Formula; Symmetry; Method; Result
Ca2Zn2In intermetallic; C2/m; r2SCAN; "Drude plasma frequency 3.72 eV; root-mean-square Fermi velocity 4.83 ×10⁵ m/s; ρλ 18.6 ×10⁻¹⁶ Ω m²; lowest plasma frequency ωp 2.95 eV; largest principal value of ωp 4.59 eV; ρλ product along the best axis 12.3 ×10⁻¹⁶ Ω m²"
BaAu12Al6 intermetallic; R-3m; r2SCAN; "Drude plasma frequency 5.13 eV; root-mean-square Fermi velocity 8.51 ×10⁵ m/s; ρλ 16.7 ×10⁻¹⁶ Ω m²; lowest plasma frequency ωp 4.74 eV; largest principal value of ωp 5.83 eV; ρλ product along the best axis 13.2 ×10⁻¹⁶ Ω m²"
AgZn5Al6 intermetallic; Cmmm; r2SCAN; "Drude plasma frequency 9.89 eV; root-mean-square Fermi velocity 14.0 ×10⁵ m/s; ρλ 7.37 ×10⁻¹⁶ Ω m²; lowest plasma frequency ωp 9.48 eV; largest principal value of ωp 10.56 eV; ρλ product along the best axis 6.54 ×10⁻¹⁶ Ω m²"
LuCu4Al; Cmmm; r2SCAN; "Drude plasma frequency 6.50 eV; root-mean-square Fermi velocity 7.22 ×10⁵ m/s; ρλ 8.90 ×10⁻¹⁶ Ω m²; lowest plasma frequency ωp 5.84 eV; largest principal value of ωp 6.96 eV; ρλ product along the best axis 7.80 ×10⁻¹⁶ Ω m²"
La8NSe4S3; R-3m; r2SCAN+rVV10; "Drude plasma frequency 2.44 eV; root-mean-square Fermi velocity 3.60 ×10⁵ m/s; ρλ 32.8 ×10⁻¹⁶ Ω m²; lowest plasma frequency ωp 2.27 eV; largest principal value of ωp 2.52 eV; ρλ product along the best axis 31.6 ×10⁻¹⁶ Ω m²"
Ca3Rh4Ga4 intermetallic; I-43m; r2SCAN; "Drude plasma frequency 1.83 eV; root-mean-square Fermi velocity 3.00 ×10⁵ m/s; ρλ 48.5 ×10⁻¹⁶ Ω m²"
NiSn2; P-1; r2SCAN; "Drude plasma frequency 5.54 eV; root-mean-square Fermi velocity 6.96 ×10⁵ m/s; ρλ 11.9 ×10⁻¹⁶ Ω m²; lowest plasma frequency ωp 4.64 eV; largest principal value of ωp 6.05 eV; ρλ product along the best axis 10.5 ×10⁻¹⁶ Ω m²"
La5GaTe4 (lanthanum gallium telluride); I4/m; r2SCAN+rVV10; "Drude plasma frequency 3.01 eV; root-mean-square Fermi velocity 5.20 ×10⁵ m/s; ρλ 28.9 ×10⁻¹⁶ Ω m²; lowest plasma frequency ωp 2.85 eV; largest principal value of ωp 3.30 eV; ρλ product along the best axis 24.0 ×10⁻¹⁶ Ω m²"